Computed values

PET-OMat-S (machine-learned potential) run on ilmenite nickel titanate (remark: not the ground state) finished: unit cell volume (hexagonal axes) = 311.2 Å³, number of formula units Z = 6
r2SCAN+U run on ushkovite (MgFe2(PO4)2(OH)2·8H2O) finished: unit cell volume (Z = 1) = 350.1 Å³, volume per atom = 8.540 Å³
WC run on NaC2N2Br [C2/m, #12] finished: unit cell volume (12 atoms) = 224.7 Å³
PBE+U run on Na2ZnCoF7 [Ima2, #46] finished: unit cell volume = 576.0 Å³, number of formula units Z = 4
DFT-r2SCAN run on Ca4ZnIn3 [P4/mmm, #123] finished: unit cell volume = 218.5 Å³, number of formula units Z = 1
BLYP run on Mo2RuNi [P4/mmm, #123] finished: unit cell volume = 58.47 Å³, number of atoms in the cell = 4
DFT-PBEsol run on La3Sb [Pm-3m, #221] finished: unit cell volume (Z = 1) = 118.2 Å³
DFT-r2SCAN run on La7Sc8ThO24 [P1, #1] finished: unit cell volume (Z = 1) = 547.2 Å³, volume per atom = 13.68 Å³
DFT (LDA) run on AlNbN2 [R-3m, #166] finished: unit cell volume (hexagonal axes, 12 atoms) = 110.9 Å³
DFT-PBEsol run on BaZnAsF [P4/nmm, #129] finished: unit cell volume = 165.4 Å³, number of atoms in the cell = 8
DFT-PBEsol run on Li4SnO4 [I4/m] finished: unit cell volume (18 atoms) = 199.5 Å³, volume per atom = 11.09 Å³
optB86b-vdW run on chalcopyrite copper gallium diselenide finished: unit cell volume = 355.0 Å³, number of formula units Z = 4
PET-MAD-S 1.6 (machine-learned potential) run on LaTiN2 [R-3m, #166] finished: unit cell volume (hexagonal axes, 12 atoms) = 155.8 Å³, volume per atom = 12.99 Å³
BLYP run on rock-salt germanium monosulfide finished: unit cell volume = 174.6 Å³, number of formula units Z = 4
CHGNet 0.3.0 (machine-learned potential) run on Sr3V2O8 [R-3m] finished: unit cell volume (hexagonal axes) = 574.3 Å³, number of atoms in the cell = 39
PET-OMAD-S (machine-learned potential) run on AlScIn2N4 [R-3m, #166] finished: unit cell volume (hexagonal axes) = 267.2 Å³, number of atoms in the cell = 24, volume per atom = 11.13 Å³